Computed values

We ran r²SCAN on InGa2SbAs2 (space group Cm) (remark: doubtful: the gap is so narrow that the bands may be inverted) and found that its conduction-band effective mass is 0.02 m₀.